First-principles data

formula & space group & system & theory & midgap formation energy [eV] \\
\hline
3R-MoSe2 & R3m, no. 160 & point defect Se_{i}, defect formation energy minimized over growth conditions & r²SCAN+rVV10 with HSE06 band edges & 3.72 \\
YBS3O12 & C2/c & Ge on B's site, in the growth that favours it most & r²SCAN with HSE06 band edges & 1.75 \\